Sn–vacancy pair in polar HfO2 (four-coordinated vacancy site, Δμ(O) = −2 eV) by VASP (PBEsol, Makov-Payne) -> ionic relaxation energy for the first excess electron 1.29 eV, optical ionization energy of the first trapped electron 3.61 eV, effective U -0.445 eV